hexagonal CaAl2P2 (P6_3/mmc); r2SCAN; highest phonon frequency 450 cm-1; mean phonon frequency 255 cm-1; Debye temperature of the mean phonon frequency 490 K; widest phonon gap 0 cm-1; zero point energy 47.5 meV/atom; isochoric specific heat at 298 K 0.696 J/(g K)
monoclinic vanadium(III) sulfate (C2/c); r2SCAN+U; highest phonon frequency 1377 cm-1; mean phonon frequency 522 cm-1; Debye temperature of the mean phonon frequency 1001 K; widest phonon gap 119 cm-1; zero point energy 97.0 meV/atom; isochoric specific heat at 298 K 0.685 J/(g K)
tetragonal La5AgS8 (I-4); r2SCAN; highest phonon frequency 300 cm-1; highest longitudinal phonon frequency at gamma 300 cm-1
orthorhombic KCuZrF7 (Cmcm); r2SCAN; highest phonon frequency 644 cm-1; highest longitudinal phonon frequency at gamma 644 cm-1; mean phonon frequency 264 cm-1; Debye temperature of the mean phonon frequency 507 K; widest phonon gap 18 cm-1; zero point energy 49.1 meV/atom
tetragonal MgGaAlTe4 (I-4); r2SCAN+rVV10; highest phonon frequency 343 cm-1; highest longitudinal phonon frequency at gamma 343 cm-1; mean phonon frequency 154 cm-1; Debye temperature of the mean phonon frequency 294 K; widest phonon gap 41 cm-1; zero point energy 28.5 meV/atom
W6PCl17 (C2); r2SCAN+U+rVV10; highest phonon frequency 410 cm-1; highest longitudinal phonon frequency at gamma 410 cm-1; mean phonon frequency 196 cm-1; Debye temperature of the mean phonon frequency 377 K; widest phonon gap 42 cm-1; zero point energy 36.5 meV/atom
tetragonal Ca5Ge3 (I4/mcm); r2SCAN (remark: may be too low, without LO-TO splitting); highest phonon frequency 243 cm-1
trigonal Ba3Hf2TiO9 (P-3m1); r2SCAN; highest phonon frequency 803 cm-1; highest longitudinal phonon frequency at gamma 796 cm-1; mean phonon frequency 291 cm-1; Debye temperature of the mean phonon frequency 558 K; widest phonon gap 111 cm-1; zero point energy 54.1 meV/atom
trigonal Cu2GaAlO4 (P-3m1); r2SCAN; highest phonon frequency 849 cm-1; highest longitudinal phonon frequency at gamma 849 cm-1; mean phonon frequency 383 cm-1; Debye temperature of the mean phonon frequency 735 K; widest phonon gap 0 cm-1; zero point energy 71.2 meV/atom
tetragonal YBi2O4Br (P4/mmm); r2SCAN; highest phonon frequency 581 cm-1; mean phonon frequency 256 cm-1; Debye temperature of the mean phonon frequency 491 K; widest phonon gap 0 cm-1; zero point energy 47.6 meV/atom; isochoric specific heat at 298 K 0.262 J/(g K)
rhombohedral Na3Tl3CaI8 (R-3m); r2SCAN+rVV10; highest phonon frequency 195 cm-1; highest longitudinal phonon frequency at gamma 195 cm-1; mean phonon frequency 78 cm-1; Debye temperature of the mean phonon frequency 149 K; widest phonon gap 26 cm-1; zero point energy 14.4 meV/atom
rhombohedral CuMn3O8 (R-3m); r2SCAN+U+rVV10 (remark: has imaginary modes; may be too low, without LO-TO splitting); highest phonon frequency 647 cm-1
orthorhombic MgVO3 (Pnma); r2SCAN+U; highest phonon frequency 766 cm-1; highest longitudinal phonon frequency at gamma 765 cm-1; mean phonon frequency 381 cm-1; Debye temperature of the mean phonon frequency 730 K; widest phonon gap 66 cm-1; zero point energy 70.8 meV/atom
CaLaCoNbO6 (Pc); r2SCAN+U; highest phonon frequency 748 cm-1; mean phonon frequency 317 cm-1; Debye temperature of the mean phonon frequency 607 K; widest phonon gap 85 cm-1; zero point energy 58.9 meV/atom; isochoric specific heat at 298 K 0.471 J/(g K)
monoclinic CuTi2O5 (C2/c); r2SCAN; highest phonon frequency 907 cm-1; highest longitudinal phonon frequency at gamma 904 cm-1; mean phonon frequency 371 cm-1; Debye temperature of the mean phonon frequency 712 K; widest phonon gap 0 cm-1; zero point energy 69.0 meV/atom
rhombohedral Ag6ZnF12 (R-3); r2SCAN (remark: may be too low, without LO-TO splitting); highest phonon frequency 458 cm-1